DFT results

Calculations on CuHfPdRh in F$\bar{4}$3m with r2SCAN yield a nearest-neighbour Hf–Pd distance of 2.70 angstrom, a nearest-neighbour Hf–Rh distance of 2.70 angstrom and a nearest-neighbour Rh–Cu distance of 2.70 angstrom.
With r²SCAN+U, we obtain for Ca$_{2}$FeO$_{6}$Pt in P2$_{1}$/c a nearest-neighbour Fe–O distance of 1.98 angstrom, a nearest-neighbour Pt–O distance of 1.98 angstrom and a nearest-neighbour Ca–O distance of 2.31 angstrom.
With r²SCAN+rVV10, we obtain for CuRb$_{2}$S$_{4}$Ta in Fddd a nearest-neighbour Ta–S distance of 2.28 angstrom, a nearest-neighbour Cu–S distance of 2.33 angstrom and a nearest-neighbour Rb–S distance of 3.44 angstrom.
With r2SCAN, we obtain for Co$_{6}$GaSc$_{12}$ in Im$\bar{3}$ a shortest Co–Co bond length of 2.14 angstrom, a nearest-neighbour Sc–Co distance of 2.48 angstrom and a nearest-neighbour Sc–Ga distance of 3.15 angstrom.
With r2SCAN, we obtain for Pd$_{2}$SbSr in Pnma a nearest-neighbour Pd–Sb distance of 2.67 angstrom and a nearest-neighbour Sr–Pd distance of 3.12 angstrom.
With r2SCAN, we obtain for InO$_{6}$RbSe$_{2}$ in Pnma a nearest-neighbour Se–O distance of 1.70 angstrom, a nearest-neighbour In–O distance of 2.15 angstrom and a nearest-neighbour Rb–O distance of 2.99 angstrom.
Calculations on Al$_{5}$Co$_{4}$Cu in P4/mmm with r2SCAN yield a nearest-neighbour Co–Al distance of 2.44 angstrom and a nearest-neighbour Cu–Al distance of 2.56 angstrom.
With r2SCAN, we obtain for BrF$_{8}$Na$_{2}$ in C2/m a nearest-neighbour Br–F distance of 1.86 angstrom, a shortest F–F bond length of 2.00 angstrom and a nearest-neighbour Na–F distance of 2.24 angstrom.
With r²SCAN+U, we obtain for CsCuF$_{6}$Sc in Imma a nearest-neighbour Cu–F distance of 1.89 angstrom, a nearest-neighbour Sc–F distance of 2.00 angstrom and a nearest-neighbour Cs–F distance of 3.18 angstrom.
Calculations on C$_{10}$H$_{12}$N$_{2}$O$_{4}$S in P$\bar{1}$ with r²SCAN+rVV10 yield a nearest-neighbour H–N distance of 1.01 angstrom, a nearest-neighbour C–H distance of 1.08 angstrom, a nearest-neighbour C–O distance of 1.22 angstrom, a nearest-neighbour C–N distance of 1.33 angstrom, a shortest C–C bond length of 1.37 angstrom and a nearest-neighbour C–S distance of 1.76 angstrom.
Calculations on BiCs$_{4}$La$_{3}$S$_{8}$ in R$\bar{3}$m with r²SCAN+rVV10 yield a nearest-neighbour Bi–S distance of 2.88 angstrom, a nearest-neighbour La–S distance of 2.90 angstrom and a nearest-neighbour Cs–S distance of 3.50 angstrom.
With r²SCAN+rVV10, we obtain for C$_{9}$H$_{6}$BrNO$_{2}$ in P2$_{1}$/c a nearest-neighbour C–Br distance of 1.90 angstrom.
With r2SCAN, we obtain for CoHf$_{6}$Si$_{2}$ in P$\bar{6}$2m a nearest-neighbour Hf–Co distance of 2.54 angstrom and a nearest-neighbour Hf–Si distance of 2.84 angstrom.
Calculations on BF$_{5}$Pd in C2/c with r²SCAN+rVV10 yield a nearest-neighbour B–F distance of 1.35 angstrom and a nearest-neighbour Pd–F distance of 1.96 angstrom.
Calculations on IrRh$_{3}$V$_{12}$ in Pmmm with r2SCAN yield a shortest V–V bond length of 2.37 angstrom, a nearest-neighbour V–Ir distance of 2.65 angstrom and a nearest-neighbour V–Rh distance of 2.65 angstrom.
Calculations on AlLiNa$_{2}$P$_{2}$ in Cmce with r2SCAN yield a nearest-neighbour Al–P distance of 2.40 angstrom, a nearest-neighbour Li–P distance of 2.50 angstrom and a nearest-neighbour Na–P distance of 2.95 angstrom.
With r²SCAN+U+rVV10, we obtain for CuCdCl$_{4}$·4H$_{2}$O in P$\bar{1}$ a nearest-neighbour O–H distance of 0.97 angstrom, a nearest-neighbour Cu–O distance of 1.93 angstrom, a nearest-neighbour H–Cl distance of 2.25 angstrom, a nearest-neighbour Cu–Cl distance of 2.34 angstrom and a nearest-neighbour Cd–Cl distance of 2.60 angstrom.
With r2SCAN, we obtain for CaN$_{6}$Ta$_{4}$ in Cmcm a nearest-neighbour Ta–N distance of 1.94 angstrom and a nearest-neighbour Ca–N distance of 2.42 angstrom.
With r2SCAN, we obtain for Sc6Co5Pt in Cmmm a nearest-neighbour Sc–Co distance of 2.71 angstrom and a nearest-neighbour Sc–Pt distance of 2.77 angstrom.
Calculations on CoFeGaGe in F$\bar{4}$3m with r2SCAN yield a nearest-neighbour Co–Ga distance of 2.49 angstrom, a nearest-neighbour Fe–Ga distance of 2.49 angstrom and a nearest-neighbour Fe–Ge distance of 2.49 angstrom.
Calculations on CoNi$_{3}$ in Imm2 with r2SCAN yield a shortest Co–Co bond length of 2.45 angstrom and a shortest Ni–Ni bond length of 2.45 angstrom.
Calculations on Y3NiSi3 in Imm2 with r2SCAN yield a nearest-neighbour Ni–Si distance of 2.20 angstrom, a shortest Si–Si bond length of 2.46 angstrom, a nearest-neighbour Y–Ni distance of 2.89 angstrom and a nearest-neighbour Y–Si distance of 2.95 angstrom.
With r²SCAN+rVV10, we obtain for HfNa$_{2}$Pa$_{2}$Se$_{6}$ in C2/m a nearest-neighbour Hf–Se distance of 2.72 angstrom, a nearest-neighbour Pa–Se distance of 2.86 angstrom and a nearest-neighbour Na–Se distance of 2.93 angstrom.
With r²SCAN+rVV10, we obtain for C$_{18}$H$_{24}$CuN$_{6}$O$_{6}$ in P$\bar{1}$ a nearest-neighbour H–O distance of 0.98 angstrom, a nearest-neighbour N–H distance of 1.01 angstrom, a nearest-neighbour H–C distance of 1.08 angstrom, a nearest-neighbour C–O distance of 1.23 angstrom, a nearest-neighbour N–C distance of 1.34 angstrom and a nearest-neighbour N–Cu distance of 1.97 angstrom.